{"compound": "monoclinic Cu₂ZrTe₃", "space_group": "C2/m, no. 12", "system": "Nb(Zr) center", "method": "r2SCAN+rVV10 with HSE06 band edges", "transition level above valence band (+1/0) [eV]": 0.11, "transition level below conduction band (+1/0) [eV]": 0.18}
{"compound": "cubic NbTiMo₂", "space_group": "F4̄3m, no. 216", "system": "lattice parameters set to NbWMo₂ values", "method": "PBEsol", "density of states within about 0.2 eV of the Fermi level [states/eV per atom]": 1.054, "mean Fermi velocity [10⁵ m/s]": 5.291, "Drude plasma energy (mean over directions) [eV]": 7.667, "resistivity times mean free path, ρλ (mean over directions) [10⁻¹⁶ Ω m²]": 5.226}
{"compound": "Ni6PtSb", "space_group": "Fm-3m", "method": "r2SCAN", "nearest neighbours (Ni–Pt) [Å]": 2.59, "nearest neighbours (Ni–Sb) [Å]": 2.59}
{"compound": "Zr2Be2Al", "space_group": "P4/mbm", "method": "r2SCAN", "absorption of a small sphere in water (400 to 700 nm) [μm²/μm³]": 15, "absorption of a small sphere in water (700 to 1350 nm) [μm²/μm³]": 4.4}
{"compound": "Ca2Pd3Al5", "space_group": "Ibam", "method": "r2SCAN", "unscreened plasma energy of free electrons [eV]": 3.52, "least unscreened plasma energy over polarisations [eV]": 3.45, "lowest plasmon [eV]": 13.80, "plasmonic quality −ε1/ε2 at 633 nm": 0.74, "sunlight absorbed by an opaque piece [%]": 36, "daylight through a 10 nm film [%]": 36}
{"compound": "MgMn3TiO8", "space_group": "C2/m", "method": "r2SCAN+U", "mean Bader charge (Mg) [e]": 1.76, "mean Bader charge (Mn) [e]": 1.84, "mean Bader charge (Ti) [e]": 2.36, "mean Bader charge (O) [e]": -1.20}
{"compound": "tetragonal SrPbSn₂O₆", "space_group": "I4̄2m, no. 121", "system": "under biaxial strain of +1.5% in the (100) plane", "method": "LDA", "mean electron effective mass [m_e]": 0.43}
{"compound": "Zn7Se5Te2", "space_group": "R3m", "method": "Stillinger-Weber (force field)", "lowest optical phonon at the zone centre (negative if imaginary) [cm⁻¹]": 27.98}
{"compound": "Cd2ZnS3", "space_group": "Imm2", "system": "holes", "method": "r2SCAN + SOC", "Seebeck coefficient at 900 K (doping 1e+18 per cm³) [μV/K]": 742, "Seebeck coefficient at 900 K (doping 1e+19 per cm³) [μV/K]": 544, "Seebeck coefficient at 900 K (doping 1e+20 per cm³) [μV/K]": 348, "Seebeck coefficient at 900 K (doping 1e+21 per cm³) [μV/K]": 167}
{"compound": "orthorhombic TlRa₂LaCu₂O₇", "space_group": "Pmm2, no. 25", "method": "r2SCAN", "electron mass (along a) [m_e]": 0.59, "electron mass (along c) [m_e]": 0.64}
{"compound": "tetragonal Ga₂AsP (001) [zincblende (100)]/TiO₂ (112) [I4₁/amd] stack", "method": "r2SCAN+rVV10 with HSE06 band edges", "valence offset (film less substrate) [eV]": 3.32, "conduction offset (film less substrate) [eV]": 1.48}
{"compound": "orthorhombic MnPd₂Cu₂Au", "space_group": "Pmc2₁, no. 26", "method": "r2SCAN", "states at the Fermi level per eV per atom of its element (Mn 3d)": 0.21, "states at the Fermi level per eV per atom of its element (Pd 4d)": 0.19, "states at the Fermi level per eV per atom of its element (Cu 3d)": 0.11, "states at the Fermi level per eV per atom of its element (Au 5d)": 0.051}
{"compound": "triclinic Hg₇InS₆Cl₅", "space_group": "P1̄, no. 2", "system": "lattice parameters and atomic positions from r2SCAN+rVV10", "experiment": "Hg7InS6Cl5 (triclinic): band gap 2.54 eV", "method": "GLLB-SC", "computed band gap [eV]": 2.77}
{"compound": "SnC2Si13", "space_group": "P-42m", "method": "MACE-MPA-0 (machine-learned potential)", "volume [Å³/atom]": 18.1}
{"compound": "hexagonal Nb₂ZnC", "space_group": "P6₃/mmc, no. 194", "method": "r2SCAN", "states at the Fermi level [per eV per atom]": 0.30}
{"compound": "orthorhombic Ba₅Sb₂O₁₀", "space_group": "Cmc2₁, no. 36", "method": "r2SCAN", "nearest neighbours (Sb–O) [Å]": 1.93, "nearest neighbours (Ba–O) [Å]": 2.47}